DFT results

Q: What does LDA give for Sc2InGa2N5 in R3m?
A: The volume of the conventional unit cell (hexagonal axes) is 316.2 Å³ and the number of formula units Z is 3.

Task: estimate the HSE06 result for CsNaPH in P3m1.
Answer: volume of the conventional unit cell 110.8 Å³ and number of formula units Z 1

Q: What does MACE-MPA-0 (machine-learned potential) give for CsCa2InCl6 in R3?
A: The volume of the conventional unit cell (hexagonal axes) is 958.0 Å³ and the number of atoms in the cell is 30.

Task: estimate the PBEsol result for Co3 Ge1 Si2 Ti3 in No. 174.
Answer: volume of the conventional unit cell 115.2 Å³ and number of formula units Z 1

Task: estimate the optPBE-vdW result for Ni3 Rh1 in No. 221.
Answer: volume of the conventional unit cell 47.74 Å³, number of formula units Z 1 and volume per atom 11.94 Å³

Q: What does r²SCAN give for Mn4Ni4BiSb3 in P-43m?
A: The volume of the conventional unit cell (Z = 1) is 208.7 Å³.

Task: estimate the HSE06 result for Ba3 C1 in No. 67.
Answer: volume of the conventional unit cell (16 atoms) 703.4 Å³ and volume per atom 43.96 Å³

Q: What does r²SCAN give for B2 Ga3 Ir5 in No. 127?
A: The volume of the conventional unit cell (Z = 2) is 256.4 Å³.

Task: estimate the r²SCAN result for As6 Cl8 O5 in No. 1.
Answer: volume of the conventional unit cell (19 atoms) 481.5 Å³

Q: What does PBEsol give for Al5 As1 P1 Sb3 in No. 160?
A: The volume of the conventional unit cell (hexagonal axes) is 780.4 Å³ and the number of formula units Z is 3.

Q: What does r²SCAN give for Al1 In1 O4 Sn1 in No. 7?
A: The volume of the conventional unit cell (28 atoms) is 366.5 Å³ and the volume per atom is 13.09 Å³.

Q: What does r²SCAN give for NiAs-type MgTe in No. 194?
A: The volume of the conventional unit cell (4 atoms) is 105.0 Å³.

Task: estimate the PBEsol result for Ag in No. 225.
Answer: volume of the conventional unit cell (4 atoms) 66.52 Å³

Q: What does r²SCAN give for Al6 Co1 Cu3 in No. 156?
A: The volume of the conventional unit cell is 141.6 Å³, the number of formula units Z is 1 and the volume per atom is 14.16 Å³.

Task: estimate the r2SCAN+U result for V2O5 in Imm2.
Answer: volume of the conventional unit cell 179.3 Å³ and number of atoms in the cell 14

Q: What does vdW-DF-C09 give for LiZn2GaAl in I-4m2?
A: The volume of the conventional unit cell is 174.2 Å³, the number of atoms in the cell is 10 and the volume per atom is 17.42 Å³.

Q: What does r²SCAN give for Cu3 Rh3 Se8 in No. 166?
A: The volume of the conventional unit cell (hexagonal axes) is 819.4 Å³ and the number of formula units Z is 3.

Q: What does r²SCAN give for Ge1 In1 in No. 119?
A: The volume of the conventional unit cell is 90.53 Å³, the number of atoms in the cell is 4 and the volume per atom is 22.63 Å³.

Q: What does r²SCAN give for Mg1 Pd2 Si2 Sr1 in No. 164?
A: The volume of the conventional unit cell is 116.4 Å³, the number of atoms in the cell is 6 and the volume per atom is 19.40 Å³.

Q: What does HSE06+D3 give for Ag2HgGeTe2Se2 in C2?
A: The volume of the conventional unit cell (Z = 2) is 441.0 Å³.

Task: estimate the r²SCAN result for Al1 Cu5 in No. 189.
Answer: volume of the conventional unit cell 71.04 Å³, number of formula units Z 1 and volume per atom 11.84 Å³

Task: estimate the PBEsol result for Cr1 P2 Ru1 in No. 26.
Answer: volume of the conventional unit cell 98.96 Å³ and number of atoms in the cell 8

Task: estimate the vdW-DF-C09 result for Al2 B1 N1 P2 in No. 156.
Answer: volume of the conventional unit cell (6 atoms) 86.14 Å³

Task: estimate the HSE06 result for SrPbCdO4 in P2/m.
Answer: volume of the conventional unit cell (14 atoms) 201.7 Å³